{"compound": "Au3Tl2In", "space_group": "P63/mmc", "method": "DFT-r2SCAN", "D_calc [g/cm^3]": 13.75, "E_coh [eV/atom]": 2.86, "total DOS at the Fermi energy [per eV per atom]": 0.293}
{"compound": "NaReO5P", "space_group": "C2/c", "method": "DFT-r2SCAN", "ΔE_f [eV/atom]": -2.06}
{"compound": "vacancy-ordered double perovskite Rb2PdBr6", "space_group": "Fm-3m", "method": "vdW-DF", "calculated E_gap [eV]": 0.26}
{"compound": "RuReLu4", "space_group": "P4/mmm", "method": "DFT-r2SCAN", "ΔE_f [eV/atom]": -0.19}
{"compound": "Sr3OsO6", "space_group": "P21/c", "method": "DFT-r2SCAN", "calculated E_g (direct) [eV]": 0.24}
{"compound": "SnRh2V(100) surface", "space_group": "I4/mmm", "system": "4.0 Å slab", "method": "DFT-PBEsol", "magnetic moment [μB per atom]": 0.00}
{"compound": "BaAl2S4 (barium thioaluminate)", "space_group": "Cccm", "method": "the RPA on formation and cohesion (on PBEsol's orbitals)", "energy of formation from the elements within the RPA [eV/atom]": -1.76, "atomisation energy per atom within the random phase approximation (RPA) [eV/atom]": 4.46}
{"compound": "CdI2-type hafnium disulfide", "system": "nanosheet, 3-layer-thick film", "method": "PET-OMAD-S+D3(BJ) (machine-learned potential)", "cleavage energy E_cl [J/m2]": 0.70}